crystal, method, remark, result
film of Al(111) on Zn2PN3(100), r²SCAN+rVV10, this method failed a lab check: work of separation, work of separation 1.60 J/m^2
film of ZrGe(110) on MgGeAs2(110), r²SCAN+rVV10, this method failed a lab check: work of separation, work of separation 1.50 J/m^2
film of hexagonal CdS(10-10) on LiI(100), r²SCAN+rVV10, -, work of separation 0.38 J/m^2; shortest nearest-neighbor distance across the interface 2.43 Å; interfacial dipole 0.31 eV
film of CaTe(100) on Cu2ZnGeS4(001), r²SCAN+rVV10, -, work of separation 0.55 J/m^2; shortest nearest-neighbor distance across the interface 2.55 Å; interfacial dipole -0.71 eV
film of V2AlC(0001) on LuS(100), r²SCAN+rVV10, -, work of separation 2.53 J/m^2; shortest nearest-neighbor distance across the interface 2.44 Å; work function of V2AlC minus that of LuS 2.45 eV
I4/mmm Mn3Ga(001) on F-43m ZnTe(100), r²SCAN+rVV10, this method failed a lab check: work of separation, work of separation 1.69 J/m^2
Cu(001) coating on NbN(001), r²SCAN+rVV10, -, work of separation 2.16 J/m^2; interfacial work of adhesion (bounded above by 2γ of the metal) 2.16 J/m^2; Young–Dupré contact angle 86 deg; interfacial spacing d 2.33 Å
film of KTbS2(10-14) on BAs(110), r²SCAN+rVV10, -, work of separation 0.404 J/m^2; shortest nearest-neighbor distance across the interface 1.97 Å; interfacial dipole -1.02 eV